Compound & Space group & Method & Result \\
\hline
Ca$_3$BO$_3$As & P6$_3$/mmc, No. 194 & HSE06 & electronic permittivity 4.62; refractive index 2.15; birefringence 0.142; reflectance below the gap 0.133; electronic polarisability 17.6 Å³ per formula unit \\
CdMg$_4$Se$_5$ & P3m1, No. 156 & HSE06 & electronic permittivity 4.55; refractive index 2.13; birefringence 0.015; reflectance below the gap 0.131; electronic polarisability 34.3 Å³ per formula unit \\
double perovskite RhMgLa$_2$O$_6$ & - & PBEsol+U & electronic permittivity 7.77; ionic permittivity 15.4; refractive index 2.79; birefringence 0.299; reflectance below the gap 0.223; electronic polarisability 20.1 Å³ per formula unit \\
LaP$_2$ (lanthanum diphosphide) & Cc, No. 9 & r2SCAN & electronic permittivity 13.5; ionic permittivity 8.89; refractive index 3.68; birefringence 0.086; reflectance below the gap 0.328; electronic polarisability 13.4 Å³ per formula unit \\
Gd2NBr3 & P-1 & r²SCAN+rVV10 and HSE06 & electronic permittivity 4.12; ionic permittivity 6.36; refractive index 2.03; birefringence 0.103; reflectance below the gap 0.116; electronic polarisability 19.3 Å³ per formula unit \\
MgBe2Te3 & Cc & HSE06 & electronic permittivity 6.19; refractive index 2.49; birefringence 0.014; reflectance below the gap 0.182; electronic polarisability 23.3 Å³ per formula unit \\
Mg$_4$B$_6$O$_{12}$Se & I$\bar{4}$3m, No. 217 & HSE06 & electronic permittivity 2.88; refractive index 1.70; birefringence 0.000; reflectance below the gap 0.067; electronic polarisability 21.2 Å³ per formula unit \\
RbAsO$_2$ (rubidium metaarsenite) & Pbcm, No. 57 & r2SCAN & electronic permittivity 2.96; ionic permittivity 3.57; refractive index 1.72; birefringence 0.170; reflectance below the gap 0.070; electronic polarisability 7.51 Å³ per formula unit \\